Formula  Symmetry  Method  Result
Ag6Cl12Nb  R-3, No. 148  r2SCAN+rVV10  formation energy relative to the convex hull 30 meV/atom; cohesive energy 3.11 eV/atom; DOS at EF 0.47 per eV per atom; band-structure Sommerfeld coefficient γ_band 20.9 mJ/(mol K²); mass density 4.36 g cm⁻³
Zr2IrAu  Amm2  r2SCAN  formation energy relative to the convex hull 0.0 meV/atom; cohesive energy 6.28 eV/atom; DOS at EF 0.58 per eV per atom; band-structure Sommerfeld coefficient γ_band 5.52 mJ/(mol K²); mass density 12.27 g cm⁻³; formation energy E_f calculated with spin–orbit coupling (SOC) -0.821 eV/atom
C3In3Nb4Sc2  C2/c, No. 15  r2SCAN  formation energy relative to the convex hull 0.0 meV/atom; cohesive energy 5.95 eV/atom; DOS at EF 0.45 per eV per atom; band-structure Sommerfeld coefficient γ_band 12.8 mJ/(mol K²); mass density 7.05 g cm⁻³
AlMg4Pt2Si  P-6m2, No. 187  r2SCAN  formation energy relative to the convex hull 0.0 meV/atom; cohesive energy 4.03 eV/atom; DOS at EF 0.15 per eV per atom; band-structure Sommerfeld coefficient γ_band 2.88 mJ/(mol K²); mass density 6.52 g cm⁻³; formation energy E_f calculated with spin–orbit coupling (SOC) -0.716 eV/atom
B3W4  C2/m, No. 12  r2SCAN  formation energy relative to the convex hull 106 meV/atom; cohesive energy 7.43 eV/atom; DOS at EF 0.45 per eV per atom; band-structure Sommerfeld coefficient γ_band 7.42 mJ/(mol K²); mass density 15.84 g cm⁻³; formation energy E_f calculated with spin–orbit coupling (SOC) -0.206 eV/atom
Ag13Au2  P-1, No. 2  r2SCAN  formation energy relative to the convex hull 5 meV/atom; cohesive energy 2.97 eV/atom; DOS at EF 0.25 per eV per atom; band-structure Sommerfeld coefficient γ_band 9.0 mJ/(mol K²); mass density 11.49 g cm⁻³; formation energy E_f calculated with spin–orbit coupling (SOC) -0.029 eV/atom
CdEuPd  Pnma, No. 62  r2SCAN  formation energy relative to the convex hull 0.0 meV/atom; cohesive energy 3.10 eV/atom; DOS at EF 0.59 per eV per atom; band-structure Sommerfeld coefficient γ_band 4.20 mJ/(mol K²); mass density 8.79 g cm⁻³
Mg4NiIrIn2  P-6m2  r2SCAN  formation energy relative to the convex hull 18 meV/atom; cohesive energy 3.19 eV/atom; DOS at EF 0.53 per eV per atom; band-structure Sommerfeld coefficient γ_band 10.08 mJ/(mol K²); mass density 6.35 g cm⁻³; formation energy E_f calculated with spin–orbit coupling (SOC) -0.263 eV/atom
CuRh5  Cm, No. 8  r2SCAN  formation energy relative to the convex hull 65 meV/atom; cohesive energy 5.12 eV/atom; DOS at EF 1.40 per eV per atom; band-structure Sommerfeld coefficient γ_band 19.74 mJ/(mol K²); mass density 11.84 g cm⁻³
Au2Mg8Ni  C2/m, No. 12  r2SCAN  formation energy relative to the convex hull 54 meV/atom; cohesive energy 2.58 eV/atom; DOS at EF 0.35 per eV per atom; band-structure Sommerfeld coefficient γ_band 9.1 mJ/(mol K²); mass density 5.18 g cm⁻³; formation energy E_f calculated with spin–orbit coupling (SOC) -0.306 eV/atom
BaBiIn2  Cmcm, No. 63  r2SCAN+rVV10  formation energy relative to the convex hull 50 meV/atom; cohesive energy 3.10 eV/atom; DOS at EF 0.39 per eV per atom; band-structure Sommerfeld coefficient γ_band 3.64 mJ/(mol K²); mass density 7.06 g cm⁻³; formation energy E_f calculated with spin–orbit coupling (SOC) -0.586 eV/atom
Ba2EuMoO6  Fm-3m, No. 225  r2SCAN  formation energy relative to the convex hull 7 meV/atom; cohesive energy 5.81 eV/atom; DOS at EF 0.35 per eV per atom; band-structure Sommerfeld coefficient γ_band 8.1 mJ/(mol K²); mass density 6.65 g cm⁻³
Rh5Y2Zn5  Pmmm, No. 47  r2SCAN  formation energy relative to the convex hull 38 meV/atom; cohesive energy 4.13 eV/atom; DOS at EF 0.53 per eV per atom; band-structure Sommerfeld coefficient γ_band 15.1 mJ/(mol K²); mass density 8.56 g cm⁻³
ordered Hf0.5Zr0.5AuGe2  P4mm, No. 99  r2SCAN  formation energy relative to the convex hull 90 meV/atom; cohesive energy 4.67 eV/atom; DOS at EF 0.38 per eV per atom; band-structure Sommerfeld coefficient γ_band 3.60 mJ/(mol K²); mass density 11.01 g cm⁻³; formation energy E_f calculated with spin–orbit coupling (SOC) -0.379 eV/atom
MnCo  Pm-3m  r2SCAN  formation energy relative to the convex hull 71 meV/atom; cohesive energy 4.10 eV/atom; DOS at EF 0.74 per eV per atom; band-structure Sommerfeld coefficient γ_band 3.50 mJ/(mol K²); mass density 8.25 g cm⁻³
CrCu13Ge3S16 colusite  -  r2SCAN  formation energy relative to the convex hull 1 meV/atom; cohesive energy 3.87 eV/atom; DOS at EF 0.30 per eV per atom; band-structure Sommerfeld coefficient γ_band 23.8 mJ/(mol K²); mass density 4.61 g cm⁻³